Computed values

CdSiTe₃ (P4₂/mnm, No. 136) by r2SCAN+rVV10 → total magnetic moment per formula unit 0.00 μB
Tm₂GeTe (R-3m, No. 166) by DFT-r2SCAN (remark: 4f moments left out) → magnetic moment 0.00 μB per formula unit
Bi₃Hf₅N (P6₃/mcm, No. 193) by DFT-r2SCAN → total magnetic moment 0.00 μB per formula unit
Mg₄SrSb₂Te₂ (R-3m, No. 166) by optB86b-vdW → net magnetic moment 0.00 μB per formula unit